{"formula": "monoclinic ordered La3N2Se0.5S0.5", "sg": "C2/m", "xc": "DFT (PBEsol)", "lowest ω_opt(Γ) (< 0 if imaginary) [cm^-1]": 78.33}
{"formula": "tetragonal Ba2GeO4", "sg": "I4/mmm", "xc": "r2SCAN meta-GGA", "lowest ω_opt(Γ) (< 0 if imaginary) [cm^-1]": 104.2, "average high-frequency dielectric constant": 4.144, "directionally averaged long-wavelength refractive index": 2.036, "ne − no": -0.029, "expt.": "Ba2GeO4 (orthorhombic, Pnma): refractive index 1.87 (at 589 nm, greatest principal value)"}
{"formula": "tetragonal Mo2WB2", "sg": "P4/mbm", "xc": "PET-MAD-S 1.6 (machine-learned potential)", "lowest ω_opt(Γ) (< 0 if imaginary) [cm^-1]": 114.7}
{"formula": "rhombohedral Ag5Sn", "sg": "R32", "xc": "MACE-MPA-0 (machine-learned potential)", "lowest ω_opt(Γ) (< 0 if imaginary) [cm^-1]": 54.66}